DFT results

Ca4O5Sr [No. 12], holes; HSE06 with spin–orbit coupling; Seebeck coefficient at 300 K (doping 1e+18 per cm³) 638 μV/K; Seebeck coefficient at 300 K (doping 1e+19 per cm³) 441 μV/K; Seebeck coefficient at 300 K (doping 1e+20 per cm³) 254 μV/K; Seebeck coefficient at 300 K (doping 1e+21 per cm³) 106 μV/K